Simulation summary

When chalcopyrite AuInS2 is calculated with HSE06, the electron Fermi-surface complexity factor calculated with the HSE06 hybrid functional is 0.8, the HSE06 conduction-band effective mass in the light-mass direction is 0.05 m_e, the HSE06 electron effective mass along the heaviest direction is 0.08 m_e, the HSE06 minimum direct CB1–CB2 splitting near the CBM is 2.9 eV, the assured Fermi surface complexity factor for electrons from HSE06 is 0.8 and the assured electron density-of-states effective mass (HSE06) is 0.06 m_e.